Calculated properties

[r²SCAN] cubic intermetallic Mg2AuAg [Fm-3m]: unit cell volume (Z = 4) = 281.1 Å³, volume per atom = 17.57 Å³
[PET-OMAD-S (machine-learned potential)] Sc2HfIn3 [P4/mmm]: unit cell volume (6 atoms) = 127.6 Å³, volume per atom = 21.27 Å³
[MACE-MPA-0 (machine-learned potential)] ZrNiGe2Si2 [C2]: unit cell volume = 190.2 Å³, number of formula units Z = 2
[PBE+U] hexagonal Zn2CrGaO5 (zinc chromium gallium oxide) [P63/mmc]: unit cell volume = 205.4 Å³, number of atoms in the cell = 18
[r²SCAN] YAcF6 [Pm-3]: unit cell volume = 97.84 Å³, number of atoms in the cell = 8
[r2SCAN+U] NaCeP2O7 [Pnma]: unit cell volume = 579.0 Å³, number of formula units Z = 4
[PET-OMat-S (machine-learned potential)] tetragonal Pt2GeSi [P4/mmm]: unit cell volume (4 atoms) = 63.03 Å³
[PBEsol] orthorhombic In3P2As [Pmn21]: unit cell volume (Z = 2) = 315.3 Å³, volume per atom = 26.27 Å³
[WC] hexagonal Hf2VB6 (hafnium vanadium boride) [P6/mmm]: unit cell volume = 82.35 Å³, number of formula units Z = 1
[PET-MAD-S 1.6 (machine-learned potential)] BaHgPH [P4/nmm]: unit cell volume = 177.0 Å³, number of atoms in the cell = 8, volume per atom = 22.12 Å³
[PBEsol] tetragonal intermetallic Mn2FeSn [P4/mmm]: unit cell volume (4 atoms) = 53.03 Å³
[PET-MAD-S 1.6 (machine-learned potential)] HfZrW2O8 [C222]: unit cell volume = 307.5 Å³, number of formula units Z = 2
[PW91] CaF2-type nickel disilicide: unit cell volume = 162.4 Å³, number of atoms in the cell = 12
[r²SCAN] LaRu3Ge2 [P6/mmm]: unit cell volume = 105.2 Å³, number of atoms in the cell = 6, volume per atom = 17.54 Å³
[PBEsol] orthorhombic TaWGe4 (tantalum tungsten germanide) [Cmmm]: unit cell volume = 184.7 Å³, number of formula units Z = 2
[r²SCAN] BaPtIn6 [P4/mmm]: unit cell volume (Z = 1) = 212.0 Å³
[r²SCAN] hexagonal Y3RuGa3Ge2 (yttrium ruthenium gallium germanide) [P-62m]: unit cell volume (9 atoms) = 177.3 Å³
[PBE] tetragonal In2PN [P-4m2]: unit cell volume = 83.35 Å³, number of formula units Z = 1
[r2SCAN+rVV10] FrRb3TeSe [I212121]: unit cell volume (Z = 4) = 1175 Å³, volume per atom = 48.95 Å³
[PBE] hexagonal Re2C (rhenium carbide) [P63/mmc]: unit cell volume = 70.20 Å³, number of formula units Z = 2
[r²SCAN] Ba2SrCd2 [P-3m1]: unit cell volume (5 atoms) = 212.8 Å³
[r2SCAN+U] NiCr2ZrO6 [P2/c]: unit cell volume (Z = 8) = 805.6 Å³, volume per atom = 10.07 Å³
[PBEsol] tetragonal CuCaAsF [P4/nmm]: unit cell volume = 127.7 Å³, number of atoms in the cell = 8
[PET-OMAD-S (machine-learned potential)] monoclinic Cd3ZnMg2Se4Te2 [Cm]: unit cell volume (24 atoms) = 686.2 Å³, volume per atom = 28.59 Å³
[PBE] wurtzite GaSb [P63mc]: unit cell volume = 120.1 Å³, number of formula units Z = 2
[MEAM (force field)] Co4Ni [Immm]: unit cell volume = 110.2 Å³, number of atoms in the cell = 10, volume per atom = 11.02 Å³
[mBEEF] KInS [P21/m]: unit cell volume (6 atoms) = 191.3 Å³
[LDA] rhombohedral SrPbS2 (strontium lead sulfide) [R-3m]: unit cell volume (hexagonal axes, Z = 3) = 309.8 Å³
[r²SCAN] CeTi2Si2C [P4/mmm]: unit cell volume = 98.76 Å³, number of atoms in the cell = 6, volume per atom = 16.46 Å³
[PET-OMat (a learned potential that was trained on PBE), at its own relaxed structure and not DFT's] KCN [Pmmn]: unit cell volume (6 atoms) = 141.7 Å³
[r²SCAN] monoclinic KCO5N [Pm]: unit cell volume (8 atoms) = 135.5 Å³
[r²SCAN] tetragonal calcium sulfate (CaSO4) [I41/a]: unit cell volume (Z = 4) = 273.4 Å³